Computed values

Task: estimate the DFT-r2SCAN result for anatase hafnia (I41/amd) (T = 600 K).
Answer: lattice thermal conductivity 7.4 W/(m K), isotopically pure lattice thermal conductivity 7.4 W/(m K), lattice thermal conductivity in 100 nm grains 5.9 W/(m K), lattice thermal diffusivity 2.7 mm²/s, isochoric heat capacity 2.73 MJ/(m³ K) and heat capacity weighted anharmonic linewidth percent of frequency 3.5

Q: What does r²SCAN+U give for Fe3O2(PO4)2 (P21/c) (at 300 K)?
A: The lattice thermal conductivity is 3.2 W/(m K), the isotopically pure lattice thermal conductivity is 3.2 W/(m K), the lattice thermal conductivity in 100 nm grains is 2.5 W/(m K), the lattice thermal diffusivity is 1.3 mm²/s, the isochoric heat capacity is 2.46 MJ/(m³ K) and the heat capacity weighted anharmonic linewidth percent of frequency is 2.7.

Q: What does r²SCAN+U give for MgScMoO4 (Imma) (at 600 K)?
A: The lattice thermal conductivity (a) is 14 W/(m K), the lattice thermal conductivity (b) is 13 W/(m K) and the lattice thermal conductivity (c) is 14 W/(m K).

Q: What does DFT-r2SCAN give for monoclinic tristrontium tungstate (Sr3WO6) (P21/c) (T = 300 K)?
A: The lattice thermal conductivity (a) is 1.6 W/(m K), the lattice thermal conductivity (b) is 1.6 W/(m K) and the lattice thermal conductivity (c) is 1.6 W/(m K).

Task: estimate the DFT-r2SCAN result for trigonal V5S6 (P-31c) (T = 600 K).
Answer: lattice thermal conductivity 4.8 W/(m K), isotopically pure lattice thermal conductivity 4.8 W/(m K), lattice thermal conductivity in 100 nm grains 3.5 W/(m K), lattice thermal diffusivity 1.9 mm²/s, isochoric heat capacity 2.45 MJ/(m³ K) and heat capacity weighted anharmonic linewidth percent of frequency 1.9

Q: What does DFT-r2SCAN give for xenotime-type dysprosium arsenate (T = 300 K)?
A: The lattice thermal conductivity (a) is 10 W/(m K), the lattice thermal conductivity (b) is 10 W/(m K) and the lattice thermal conductivity (c) is 13 W/(m K).

Q: What does DFT-r2SCAN give for SrVO2(PO4) (P21/c) (at 300 K)?
A: The lattice thermal conductivity is 2.2 W/(m K), the isotopically pure lattice thermal conductivity is 2.2 W/(m K), the lattice thermal conductivity in 100 nm grains is 1.8 W/(m K), the lattice thermal diffusivity is 0.97 mm²/s, the isochoric heat capacity is 2.23 MJ/(m³ K) and the heat capacity weighted anharmonic linewidth percent of frequency is 2.3.

Task: estimate the DFT-r2SCAN result for monoclinic ZnBeS2 (Cm) (T = 600 K).
Answer: lattice thermal conductivity (a) 7.2 W/(m K), lattice thermal conductivity (b) 10 W/(m K) and lattice thermal conductivity (c) 7.3 W/(m K)

Q: What does DFT-r2SCAN give for cubic TlPd3O4 (Fm-3m) (T = 300 K)?
A: The lattice thermal conductivity is 9.3 W/(m K), the isotopically pure lattice thermal conductivity is 10 W/(m K), the lattice thermal conductivity in 100 nm grains is 7.0 W/(m K), the lattice thermal diffusivity is 4.0 mm²/s and the isochoric heat capacity is 2.31 MJ/(m³ K).

Q: What does DFT-r2SCAN give for BaCuSi2P3 (P21/m) (at 600 K)?
A: The lattice thermal conductivity (a) is 0.92 W/(m K), the lattice thermal conductivity (b) is 1.1 W/(m K) and the lattice thermal conductivity (c) is 0.63 W/(m K).

Q: What does r²SCAN+rVV10 give for tetragonal TbAgTe2 (P-421m) (T = 300 K)?
A: The lattice thermal conductivity is 1.2 W/(m K), the isotopically pure lattice thermal conductivity is 1.2 W/(m K), the lattice thermal conductivity in 100 nm grains is 0.82 W/(m K), the lattice thermal diffusivity is 0.84 mm²/s, the isochoric heat capacity is 1.39 MJ/(m³ K) and the heat capacity weighted anharmonic linewidth percent of frequency is 5.1.

Task: estimate the r²SCAN+U result for cubic ZnMnFe4O8 (F-43m) (T = 300 K).
Answer: lattice thermal conductivity 18 W/(m K), isotopically pure lattice thermal conductivity 18 W/(m K), lattice thermal conductivity in 100 nm grains 7.9 W/(m K), lattice thermal diffusivity 6.1 mm²/s, isochoric heat capacity 2.96 MJ/(m³ K) and heat capacity weighted anharmonic linewidth percent of frequency 1.8